{"formula": "amorphous B2Ge2O7/4H-SiC heterojunction", "xc": "r2SCAN with hybrid band edges", "remark": "a learned potential made the glass", "barrier height for holes going from 4H-SiC to B2Ge2O7 [eV]": 3.51}
{"formula": "CsRbAl2S4", "sg": "C2", "xc": "optB88-vdW", "E_f [eV per atom]": -1.63}
{"formula": "Be(IO3)2", "sg": "C2/c, No. 15", "xc": "r2SCAN+rVV10", "Vzz at the Be nucleus [×10²¹ V/m²]": 0.106, "(Vxx − Vyy)/Vzz at the Be site": 0.99, "size of the Be NMR quadrupolar coupling CQ [MHz]": 0.136, "max. NQR freq. (Be) [MHz]": 0.078, "Vzz at the I nucleus [×10²¹ V/m²]": -59.2, "(Vxx − Vyy)/Vzz at the I site": 0.06}
{"formula": "TiCoIrGa", "sg": "F-43m", "xc": "r2SCAN + SOC", "anisotropy constant K [MJ/m³]": 0.18, "magnetocrystalline anisotropy energy [meV per magnetic atom]": 0.060}
{"formula": "TiTa2Nb2Ni14Te (001) surface", "sg": "P-4m2, No. 115", "xc": "RPBE", "H adsorption energy (RPBE) [eV]": -0.02, "S adsorption energy (RPBE) [eV]": 1.13, "RPBE adsorption energy of H relative to that of S [eV]": -1.16}
{"formula": "Ca5Pd4Ag (101) surface", "sg": "P4/mmm, No. 123", "case": "13.7 Å film", "xc": "r2SCAN+D3(BJ)-ATM", "remark": "doubtful", "electronic DOS in a window of about ±0.2 eV centered on the Fermi energy [states/eV per atom]": 0.468}
{"formula": "PaPtGa", "sg": "F-43m", "xc": "r2SCAN", "net spin moment [Bohr magnetons per atom]": 0.00}
{"formula": "LaMg5Ni2", "sg": "Immm, No. 71", "xc": "r2SCAN", "mean atomic volume [Å^3/atom]": 20.7}